DFT results

* trigonal Sr₂In (space group #157), Ag-on-In substitution (6-fold site), 1 in 9: DFT (PBEsol) DOS near E_F (about ±0.4 eV) 0.949 states/eV per atom
* tetragonal P₃Se₃O₂ (space group #139): optB88-vdW DOS near E_F (about ±0.4 eV) 0.155 states/eV per atom
* cubic Cu₄As₆N₁₂O (space group #217), at 9 GPa: r2SCAN meta-GGA (remark: doubtful: the average over energy may be far from the value at the Fermi level itself, and can even change the other way) DOS near E_F (about ±0.4 eV) 0.459 states/eV per atom, spin polarization P close to the Fermi level -56.62 %
* orthorhombic Ta₃ReS₆Se₂ (space group #44), -3% biaxial strain in the (010) plane: r2SCAN+D3(BJ) DOS near E_F (about ±0.4 eV) 0.333 states/eV per atom, elastic strain energy 30.23 meV/atom, average in-plane stress (tensile positive) -8.550 GPa